{"formula": "spinel ZnIn2O4", "sg": "Fd-3m", "case": "F on O's site, in the growth that favours it most", "xc": "r2SCAN with HSE06 band edges", "E_form (E_F at midgap) [eV]": -1.31}
{"formula": "trigonal Sr3Ga3SbSi2O14", "sg": "P321", "case": "vacant O site (Va_O), Wyckoff site 6g, x = 0.09, y = 0.22, z = 0.77, growth conditions minimizing the defect's E_form", "xc": "r2SCAN with HSE06 band edges", "remark": "further charges may be stable; From another starting structure this defect rearranged the whole cell, so a lower form exists, its energies are upper limits, and its levels may be wrong", "E_form (E_F at midgap) [eV]": 1.57}
{"formula": "AgCd2InSe4", "sg": "I-42m", "case": "Cd on In's site, in the growth that favours it most", "xc": "r2SCAN+rVV10 with HSE06 band edges", "E_form (E_F at midgap) [eV]": 0.60}
{"formula": "RhAs2", "sg": "P21/c", "case": "O on As's site, site 4e at 0.16 0.13 0.82, in the growth that favours it most", "xc": "r2SCAN with HSE06 band edges", "remark": "further charges may be stable", "E_form (E_F at midgap) [eV]": 1.61}
{"formula": "RuAsTe", "sg": "P21/c", "case": "Ru vacancy, in the growth that favours it most", "xc": "r2SCAN with HSE06 band edges", "remark": "further charges may be stable", "E_form (E_F at midgap) [eV]": 2.06}
{"formula": "hexagonal Y3CuGeSe7", "sg": "P6_3", "case": "Mg dopant on a Cu site (Mg_Cu), at the allowed chemical potentials that minimize its formation energy", "xc": "r2SCAN with HSE06 band edges", "E_form (E_F at midgap) [eV]": 0.74}
{"formula": "rhombohedral BiSbTe3", "sg": "R3m", "case": "N dopant on a Te site (N_Te), Wyckoff site 3a, (x, y, z) = (0, 0, 0.82), atomic chemical potentials minimizing the defect formation energy", "xc": "r2SCAN+rVV10 with HSE06 band edges", "E_form (E_F at midgap) [eV]": 2.79}
{"formula": "monoclinic Cs3Pr2PmS6", "sg": "C2/m", "case": "Ba dopant on a Cs site (Ba_Cs), Wyckoff site 4g, x = 0, y = 0.33, z = 0, growth conditions minimizing the defect's E_form", "xc": "r2SCAN+rVV10 with HSE06 band edges", "E_form (E_F at midgap) [eV]": -0.53}